With r2SCAN+U, we obtain for MoLiRb₂F₆ (Fm3̄m) a calculated Eg^dir of 5.02 eV.